{"formula": "Zn2InPN4", "sg": "#31", "case": "evaluated at temperature T = 300 K", "xc": "r2SCAN", "50% quantile of the κ_L-weighted phonon frequency distribution for a 100 nm grain size [1/cm]": 85, "90% quantile of the κ_L-weighted phonon frequency distribution for a 100 nm grain size [1/cm]": 159}
{"formula": "Ca5VO6", "sg": "#12", "case": "evaluated at temperature T = 600 K", "xc": "r²SCAN+U", "50% quantile of the κ_L-weighted phonon frequency distribution for a 100 nm grain size [1/cm]": 130, "90% quantile of the κ_L-weighted phonon frequency distribution for a 100 nm grain size [1/cm]": 262}
{"formula": "Ba2SrB6O12", "sg": "#167", "case": "evaluated at temperature T = 300 K", "xc": "r2SCAN", "50% quantile of the κ_L-weighted phonon frequency distribution for a 100 nm grain size [1/cm]": 47, "90% quantile of the κ_L-weighted phonon frequency distribution for a 100 nm grain size [1/cm]": 112}
{"formula": "YMgScS4", "sg": "Imma", "case": "at 300 K", "xc": "r2SCAN", "50% quantile of the κ_L-weighted phonon frequency distribution for a 100 nm grain size [1/cm]": 69, "90% quantile of the κ_L-weighted phonon frequency distribution for a 100 nm grain size [1/cm]": 225}
{"formula": "Ba2Mn2O5", "sg": "#55", "case": "evaluated at temperature T = 600 K", "xc": "r²SCAN+U", "50% quantile of the κ_L-weighted phonon frequency distribution for a 100 nm grain size [1/cm]": 74, "90% quantile of the κ_L-weighted phonon frequency distribution for a 100 nm grain size [1/cm]": 264}
{"formula": "Sr2MgBiSb", "sg": "#36", "case": "evaluated at temperature T = 300 K", "xc": "r²SCAN+rVV10", "50% quantile of the κ_L-weighted phonon frequency distribution for a 100 nm grain size [1/cm]": 41, "90% quantile of the κ_L-weighted phonon frequency distribution for a 100 nm grain size [1/cm]": 92}
{"formula": "AuInS2", "sg": "#194", "case": "evaluated at temperature T = 300 K", "xc": "r2SCAN", "50% quantile of the κ_L-weighted phonon frequency distribution for a 100 nm grain size [1/cm]": 56, "90% quantile of the κ_L-weighted phonon frequency distribution for a 100 nm grain size [1/cm]": 141}
{"formula": "ZnMnIrO6", "sg": "#163", "case": "evaluated at temperature T = 300 K", "xc": "r²SCAN+U", "50% quantile of the κ_L-weighted phonon frequency distribution for a 100 nm grain size [1/cm]": 85, "90% quantile of the κ_L-weighted phonon frequency distribution for a 100 nm grain size [1/cm]": 261}
{"formula": "CdGaSbS", "sg": "R3m", "case": "at 600 K", "xc": "r²SCAN+rVV10", "50% quantile of the κ_L-weighted phonon frequency distribution for a 100 nm grain size [1/cm]": 50, "90% quantile of the κ_L-weighted phonon frequency distribution for a 100 nm grain size [1/cm]": 98}
{"formula": "Ti3O", "sg": "P312", "case": "at 300 K", "xc": "r2SCAN", "50% quantile of the κ_L-weighted phonon frequency distribution for a 100 nm grain size [1/cm]": 124, "90% quantile of the κ_L-weighted phonon frequency distribution for a 100 nm grain size [1/cm]": 231}
{"formula": "Y2TeS2", "sg": "#71", "case": "evaluated at temperature T = 300 K", "xc": "r²SCAN+rVV10", "50% quantile of the κ_L-weighted phonon frequency distribution for a 100 nm grain size [1/cm]": 76, "90% quantile of the κ_L-weighted phonon frequency distribution for a 100 nm grain size [1/cm]": 220}
{"formula": "AgCuCdSiTe4", "sg": "#82", "case": "evaluated at temperature T = 300 K", "xc": "r²SCAN+rVV10", "50% quantile of the κ_L-weighted phonon frequency distribution for a 100 nm grain size [1/cm]": 32, "90% quantile of the κ_L-weighted phonon frequency distribution for a 100 nm grain size [1/cm]": 93}